First-principles data

- Mg2ZnRuO6 (space group R3): r2SCAN meta-GGA cell volume V (hexagonal axes) 311.1 Å³, number of atoms in the cell 30
- CdIBr (space group R3m): r²SCAN+D4 volume of the unit cell (hexagonal axes, Z = 3) 297.0 Å³, volume per atom 33.00 Å³
- MgZn3S2Se2 (space group Pmm2): PET-MAD-S 1.6 (machine-learned potential) volume of the conventional unit cell 175.2 Å³, number of atoms in the cell 8, volume per atom 21.90 Å³
- CuMn4S8 (space group F-43m): r2SCAN meta-GGA conventional cell volume 930.3 Å³, number of formula units Z 4
- Fe2Co3 (space group I4/mmm): r2SCAN meta-GGA unit-cell volume 113.1 Å³, number of atoms in the cell 10, volume per atom 11.31 Å³
- ThOCl (space group R-3m): r²SCAN+rVV10 volume of the conventional unit cell (hexagonal axes) 393.7 Å³, number of atoms in the cell 18
- MnGa12 (space group Im-3): DFT (PBEsol) unit cell volume (Z = 2) 414.9 Å³
- Hf4C3P (space group R-3m): r2SCAN meta-GGA cell volume V (hexagonal axes, 24 atoms) 330.5 Å³
- Pt3Sn2Bi (space group Cmcm): r2SCAN meta-GGA unit cell volume (Z = 4) 508.1 Å³
- Rb2CdZn2O4 (space group C2/m): DFT (PBEsol) volume of the conventional unit cell 284.7 Å³, number of atoms in the cell 18, volume per atom 15.82 Å³
- CrNi6Sb (space group P4/mmm): MACE-MPA-0 (machine-learned potential) cell volume V 96.84 Å³, number of formula units Z 1
- Cu2HgSiTeS3 (space group Cm): r²SCANh volume of the unit cell 339.8 Å³, number of formula units Z 2
- Ba3TaHf2O9 (space group P4/mmm): MACE-MPA-0 (machine-learned potential) conventional cell volume 219.7 Å³, number of formula units Z 1
- SiS2 (space group P2_1/c): PBE+D3(BJ) unit cell volume 267.1 Å³, number of atoms in the cell 12
- Cu3AlO2 (space group P-3m1): rev-vdW-DF2 volume of the unit cell (6 atoms) 64.92 Å³
- MgZnO2 (space group P3m1): revPBE volume of the unit cell 50.69 Å³, number of formula units Z 1